Simulation summary

At the r2SCAN meta-GGA level, bismuth tantalate (BiTaO4) in P-1, no. 2 shows a phonon contribution to the entropy (T = 50 K) of 15.6 J/(mol K), a phonon contribution to the entropy (T = 100 K) of 44.4 J/(mol K), a phonon contribution to the entropy (T = 200 K) of 99.0 J/(mol K), a phonon contribution to the entropy (T = 298 K) of 142.8 J/(mol K), a phonon contribution to the entropy (T = 600 K) of 234.0 J/(mol K) and a phonon contribution to the entropy (T = 1000 K) of 307.2 J/(mol K). Experiment gives BiTaO4 (phase not stated) a standard entropy of 149.1 J/(mol K) (298.15 K, low-temperature heat capacity).
At the r²SCAN+U level, ZnMn2GaO6 in P1, no. 1 shows a phonon contribution to the entropy (T = 50 K) of 6 J/(mol K), a phonon contribution to the entropy (T = 100 K) of 33 J/(mol K), a phonon contribution to the entropy (T = 200 K) of 103 J/(mol K), a phonon contribution to the entropy (T = 298 K) of 170 J/(mol K), a phonon contribution to the entropy (T = 600 K) of 319 J/(mol K) and a phonon contribution to the entropy (T = 1000 K) of 440 J/(mol K).
At the r²SCAN+rVV10 level, ZnIn2Se3S in P1 shows a phonon contribution to the entropy (T = 50 K) of 39.9 J/(mol K), a phonon contribution to the entropy (T = 100 K) of 101.5 J/(mol K), a phonon contribution to the entropy (T = 200 K) of 196.7 J/(mol K), a phonon contribution to the entropy (T = 298 K) of 260.4 J/(mol K), a phonon contribution to the entropy (T = 600 K) of 378.7 J/(mol K) and a phonon contribution to the entropy (T = 1000 K) of 466.9 J/(mol K).
At the r²SCAN+rVV10 level, CoFeS2 in Aem2, no. 39 shows a phonon contribution to the entropy (T = 50 K) of 10.4 J/(mol K), a phonon contribution to the entropy (T = 100 K) of 32.8 J/(mol K), a phonon contribution to the entropy (T = 200 K) of 76.8 J/(mol K), a phonon contribution to the entropy (T = 298 K) of 110.4 J/(mol K), a phonon contribution to the entropy (T = 600 K) of 176.0 J/(mol K) and a phonon contribution to the entropy (T = 1000 K) of 226.0 J/(mol K).
At the r²SCAN+rVV10 level, technetium tetrachloride (TcCl4) in Pbca, no. 61 shows a phonon contribution to the entropy (T = 50 K) of 21.5 J/(mol K), a phonon contribution to the entropy (T = 100 K) of 58.0 J/(mol K), a phonon contribution to the entropy (T = 200 K) of 119.0 J/(mol K), a phonon contribution to the entropy (T = 298 K) of 162.5 J/(mol K), a phonon contribution to the entropy (T = 600 K) of 245.5 J/(mol K) and a phonon contribution to the entropy (T = 1000 K) of 308.0 J/(mol K).
According to r2SCAN meta-GGA, BaPtV2O8 in P-3, no. 147 has a phonon contribution to the entropy (T = 50 K) of 25 J/(mol K), a phonon contribution to the entropy (T = 100 K) of 76 J/(mol K), a phonon contribution to the entropy (T = 200 K) of 172 J/(mol K), a phonon contribution to the entropy (T = 298 K) of 251 J/(mol K), a phonon contribution to the entropy (T = 600 K) of 424 J/(mol K) and a phonon contribution to the entropy (T = 1000 K) of 568 J/(mol K).
At the r2SCAN meta-GGA level, fluorite-type PtIn2 shows a phonon contribution to the entropy (T = 50 K) of 20.1 J/(mol K), a phonon contribution to the entropy (T = 100 K) of 54.0 J/(mol K), a phonon contribution to the entropy (T = 200 K) of 99.9 J/(mol K), a phonon contribution to the entropy (T = 298 K) of 128.7 J/(mol K), a phonon contribution to the entropy (T = 600 K) of 180.3 J/(mol K) and a phonon contribution to the entropy (T = 1000 K) of 218.4 J/(mol K).
According to r2SCAN meta-GGA, Dy2CuB8O16 in P21/c, no. 14 has a phonon contribution to the entropy (T = 50 K) of 22 J/(mol K), a phonon contribution to the entropy (T = 100 K) of 84 J/(mol K), a phonon contribution to the entropy (T = 200 K) of 230 J/(mol K), a phonon contribution to the entropy (T = 298 K) of 359 J/(mol K), a phonon contribution to the entropy (T = 600 K) of 686 J/(mol K) and a phonon contribution to the entropy (T = 1000 K) of 986 J/(mol K).
At the r²SCAN+rVV10 level, Cs2BeCrS4 in Fddd, no. 70 shows a phonon contribution to the entropy (T = 50 K) of 50.4 J/(mol K), a phonon contribution to the entropy (T = 100 K) of 114.4 J/(mol K), a phonon contribution to the entropy (T = 200 K) of 208.8 J/(mol K), a phonon contribution to the entropy (T = 298 K) of 276.0 J/(mol K), a phonon contribution to the entropy (T = 600 K) of 405.6 J/(mol K) and a phonon contribution to the entropy (T = 1000 K) of 505.6 J/(mol K).
At the r2SCAN meta-GGA level, Pd2Sc2O7 in Fd-3m, no. 227 shows a phonon contribution to the entropy (T = 50 K) of 6 J/(mol K), a phonon contribution to the entropy (T = 100 K) of 31 J/(mol K), a phonon contribution to the entropy (T = 200 K) of 104 J/(mol K), a phonon contribution to the entropy (T = 298 K) of 175 J/(mol K), a phonon contribution to the entropy (T = 600 K) of 336 J/(mol K) and a phonon contribution to the entropy (T = 1000 K) of 469 J/(mol K).
According to r²SCAN+U, SnVO(PO4) in P-1, no. 2 has a phonon contribution to the entropy (T = 50 K) of 12.0 J/(mol K), a phonon contribution to the entropy (T = 100 K) of 40.0 J/(mol K), a phonon contribution to the entropy (T = 200 K) of 98.4 J/(mol K), a phonon contribution to the entropy (T = 298 K) of 148.8 J/(mol K), a phonon contribution to the entropy (T = 600 K) of 260.8 J/(mol K) and a phonon contribution to the entropy (T = 1000 K) of 355.2 J/(mol K).
According to r²SCAN+rVV10, Ag2CdSiTe3Se in Cm, no. 8 has a phonon contribution to the entropy (T = 50 K) of 80.8 J/(mol K), a phonon contribution to the entropy (T = 100 K) of 166.4 J/(mol K), a phonon contribution to the entropy (T = 200 K) of 281.6 J/(mol K), a phonon contribution to the entropy (T = 298 K) of 356.0 J/(mol K), a phonon contribution to the entropy (T = 600 K) of 491.2 J/(mol K) and a phonon contribution to the entropy (T = 1000 K) of 592.8 J/(mol K).
According to r2SCAN meta-GGA, CsCl-type MgPd has a phonon contribution to the entropy (T = 50 K) of 6.8 J/(mol K), a phonon contribution to the entropy (T = 100 K) of 21.6 J/(mol K), a phonon contribution to the entropy (T = 200 K) of 47.2 J/(mol K), a phonon contribution to the entropy (T = 298 K) of 65.0 J/(mol K), a phonon contribution to the entropy (T = 600 K) of 98.4 J/(mol K) and a phonon contribution to the entropy (T = 1000 K) of 123.6 J/(mol K).
According to r2SCAN meta-GGA, CuBe2GaS4 in I-42m, no. 121 has a phonon contribution to the entropy (T = 50 K) of 11.2 J/(mol K), a phonon contribution to the entropy (T = 100 K) of 44.0 J/(mol K), a phonon contribution to the entropy (T = 200 K) of 114.4 J/(mol K), a phonon contribution to the entropy (T = 298 K) of 174.4 J/(mol K), a phonon contribution to the entropy (T = 600 K) of 299.2 J/(mol K) and a phonon contribution to the entropy (T = 1000 K) of 398.4 J/(mol K).
According to r2SCAN meta-GGA, Y2CSe in R3m, no. 160 has a phonon contribution to the entropy (T = 50 K) of 7.6 J/(mol K), a phonon contribution to the entropy (T = 100 K) of 33.2 J/(mol K), a phonon contribution to the entropy (T = 200 K) of 80.4 J/(mol K), a phonon contribution to the entropy (T = 298 K) of 114.4 J/(mol K), a phonon contribution to the entropy (T = 600 K) of 180.0 J/(mol K) and a phonon contribution to the entropy (T = 1000 K) of 230.0 J/(mol K).
According to r2SCAN meta-GGA, NASICON-type Na4Zr2Si3O12 has a phonon contribution to the entropy (T = 50 K) of 38 J/(mol K), a phonon contribution to the entropy (T = 100 K) of 126 J/(mol K), a phonon contribution to the entropy (T = 200 K) of 296 J/(mol K), a phonon contribution to the entropy (T = 298 K) of 435 J/(mol K), a phonon contribution to the entropy (T = 600 K) of 737 J/(mol K) and a phonon contribution to the entropy (T = 1000 K) of 985 J/(mol K).
At the r2SCAN meta-GGA level, Sr3SmRhO6 in R-3c, no. 167 shows a phonon contribution to the entropy (T = 50 K) of 16 J/(mol K), a phonon contribution to the entropy (T = 100 K) of 68 J/(mol K), a phonon contribution to the entropy (T = 200 K) of 174 J/(mol K), a phonon contribution to the entropy (T = 298 K) of 258 J/(mol K), a phonon contribution to the entropy (T = 600 K) of 432 J/(mol K) and a phonon contribution to the entropy (T = 1000 K) of 569 J/(mol K).
At the r2SCAN meta-GGA level, K2LiAlH6 in R-3m, no. 166 shows a phonon contribution to the entropy (T = 50 K) of 10 J/(mol K), a phonon contribution to the entropy (T = 100 K) of 38 J/(mol K), a phonon contribution to the entropy (T = 200 K) of 92 J/(mol K), a phonon contribution to the entropy (T = 298 K) of 138 J/(mol K), a phonon contribution to the entropy (T = 600 K) of 252 J/(mol K) and a phonon contribution to the entropy (T = 1000 K) of 360 J/(mol K).
At the r2SCAN meta-GGA level, Ag6GeO4(SO4) in I41/amd shows a phonon contribution to the entropy (T = 50 K) of 69 J/(mol K), a phonon contribution to the entropy (T = 100 K) of 178 J/(mol K), a phonon contribution to the entropy (T = 200 K) of 338 J/(mol K), a phonon contribution to the entropy (T = 298 K) of 454 J/(mol K), a phonon contribution to the entropy (T = 600 K) of 694 J/(mol K) and a phonon contribution to the entropy (T = 1000 K) of 888 J/(mol K).
According to r2SCAN meta-GGA, AuIn3O6 in P-1, no. 2 has a phonon contribution to the entropy (T = 50 K) of 16 J/(mol K), a phonon contribution to the entropy (T = 100 K) of 57 J/(mol K), a phonon contribution to the entropy (T = 200 K) of 142 J/(mol K), a phonon contribution to the entropy (T = 298 K) of 214 J/(mol K), a phonon contribution to the entropy (T = 600 K) of 366 J/(mol K) and a phonon contribution to the entropy (T = 1000 K) of 489 J/(mol K).
At the r²SCAN+rVV10 level, BaTeS3 in Pnma shows a phonon contribution to the entropy (T = 50 K) of 31.0 J/(mol K), a phonon contribution to the entropy (T = 100 K) of 77.0 J/(mol K), a phonon contribution to the entropy (T = 200 K) of 144.0 J/(mol K), a phonon contribution to the entropy (T = 298 K) of 189.0 J/(mol K), a phonon contribution to the entropy (T = 600 K) of 273.5 J/(mol K) and a phonon contribution to the entropy (T = 1000 K) of 336.5 J/(mol K).
According to r2SCAN meta-GGA, CuAlHfS4 in Imma, no. 74 has a phonon contribution to the entropy (T = 50 K) of 19.6 J/(mol K), a phonon contribution to the entropy (T = 100 K) of 60.9 J/(mol K), a phonon contribution to the entropy (T = 200 K) of 139.3 J/(mol K), a phonon contribution to the entropy (T = 298 K) of 198.8 J/(mol K), a phonon contribution to the entropy (T = 600 K) of 313.6 J/(mol K) and a phonon contribution to the entropy (T = 1000 K) of 401.1 J/(mol K).
At the r²SCAN+U level, YCrW2O8 in P2/c, no. 13 shows a phonon contribution to the entropy (T = 50 K) of 13 J/(mol K), a phonon contribution to the entropy (T = 100 K) of 50 J/(mol K), a phonon contribution to the entropy (T = 200 K) of 139 J/(mol K), a phonon contribution to the entropy (T = 298 K) of 220 J/(mol K), a phonon contribution to the entropy (T = 600 K) of 397 J/(mol K) and a phonon contribution to the entropy (T = 1000 K) of 542 J/(mol K).
According to r2SCAN meta-GGA, barium tetragermanate (BaGe4O9) in P321, no. 150 has a phonon contribution to the entropy (T = 50 K) of 21 J/(mol K), a phonon contribution to the entropy (T = 100 K) of 71 J/(mol K), a phonon contribution to the entropy (T = 200 K) of 175 J/(mol K), a phonon contribution to the entropy (T = 298 K) of 265 J/(mol K), a phonon contribution to the entropy (T = 600 K) of 465 J/(mol K) and a phonon contribution to the entropy (T = 1000 K) of 631 J/(mol K).
According to r2SCAN meta-GGA, Cd2SnSiP4 in I-4, no. 82 has a phonon contribution to the entropy (T = 50 K) of 32.0 J/(mol K), a phonon contribution to the entropy (T = 100 K) of 82.4 J/(mol K), a phonon contribution to the entropy (T = 200 K) of 170.4 J/(mol K), a phonon contribution to the entropy (T = 298 K) of 236.8 J/(mol K), a phonon contribution to the entropy (T = 600 K) of 366.4 J/(mol K) and a phonon contribution to the entropy (T = 1000 K) of 466.4 J/(mol K).
At the r2SCAN meta-GGA level, Sr2LuRuO6 double perovskite shows a phonon contribution to the entropy (T = 50 K) of 17 J/(mol K), a phonon contribution to the entropy (T = 100 K) of 65 J/(mol K), a phonon contribution to the entropy (T = 200 K) of 158 J/(mol K), a phonon contribution to the entropy (T = 298 K) of 233 J/(mol K), a phonon contribution to the entropy (T = 600 K) of 388 J/(mol K) and a phonon contribution to the entropy (T = 1000 K) of 510 J/(mol K).
At the r2SCAN meta-GGA level, PdIn6Ga2O8 in Fm-3m, no. 225 shows a phonon contribution to the entropy (T = 50 K) of 34 J/(mol K), a phonon contribution to the entropy (T = 100 K) of 117 J/(mol K), a phonon contribution to the entropy (T = 200 K) of 279 J/(mol K), a phonon contribution to the entropy (T = 298 K) of 410 J/(mol K), a phonon contribution to the entropy (T = 600 K) of 678 J/(mol K) and a phonon contribution to the entropy (T = 1000 K) of 887 J/(mol K).
According to r2SCAN meta-GGA, Cu3AsSe3S in Cm, no. 8 has a phonon contribution to the entropy (T = 50 K) of 39.2 J/(mol K), a phonon contribution to the entropy (T = 100 K) of 109.6 J/(mol K), a phonon contribution to the entropy (T = 200 K) of 218.4 J/(mol K), a phonon contribution to the entropy (T = 298 K) of 292.0 J/(mol K), a phonon contribution to the entropy (T = 600 K) of 427.2 J/(mol K) and a phonon contribution to the entropy (T = 1000 K) of 528.8 J/(mol K).
At the r2SCAN meta-GGA level, K2SmMoO4(PO4) in Ibca, no. 73 shows a phonon contribution to the entropy (T = 50 K) of 36 J/(mol K), a phonon contribution to the entropy (T = 100 K) of 105 J/(mol K), a phonon contribution to the entropy (T = 200 K) of 221 J/(mol K), a phonon contribution to the entropy (T = 298 K) of 309 J/(mol K), a phonon contribution to the entropy (T = 600 K) of 498 J/(mol K) and a phonon contribution to the entropy (T = 1000 K) of 653 J/(mol K).
At the r²SCAN+rVV10 level, Sr3TaAs3O in Pnma, no. 62 shows a phonon contribution to the entropy (T = 50 K) of 37.6 J/(mol K), a phonon contribution to the entropy (T = 100 K) of 108.8 J/(mol K), a phonon contribution to the entropy (T = 200 K) of 215.2 J/(mol K), a phonon contribution to the entropy (T = 298 K) of 286.4 J/(mol K), a phonon contribution to the entropy (T = 600 K) of 419.2 J/(mol K) and a phonon contribution to the entropy (T = 1000 K) of 520.0 J/(mol K).
At the r2SCAN meta-GGA level, Zn4OS3 in P-43m, no. 215 shows a phonon contribution to the entropy (T = 50 K) of 21.6 J/(mol K), a phonon contribution to the entropy (T = 100 K) of 68.0 J/(mol K), a phonon contribution to the entropy (T = 200 K) of 156.0 J/(mol K), a phonon contribution to the entropy (T = 298 K) of 222.4 J/(mol K), a phonon contribution to the entropy (T = 600 K) of 352.8 J/(mol K) and a phonon contribution to the entropy (T = 1000 K) of 452.0 J/(mol K).
According to r2SCAN meta-GGA, B2 YbCd has a phonon contribution to the entropy (T = 50 K) of 22.4 J/(mol K), a phonon contribution to the entropy (T = 100 K) of 50.0 J/(mol K), a phonon contribution to the entropy (T = 200 K) of 82.6 J/(mol K), a phonon contribution to the entropy (T = 298 K) of 102.2 J/(mol K), a phonon contribution to the entropy (T = 600 K) of 136.8 J/(mol K) and a phonon contribution to the entropy (T = 1000 K) of 162.2 J/(mol K).